Calculated properties

crystal & space group & theory & electron density of states mass [m_e] & effective density of conduction states at 300 K [per cm³] & distance to the next conduction band [eV] & hole mass [m_e] & hole density of states mass [m_e] & effective density of valence states at 300 K [per cm³] \\
\hline
Li8ThSe6 & R-3 & r2SCAN & 4.3 & 2.2e+20 & 0.04 & 2.2 & 5.6 & 3.3e+20 \\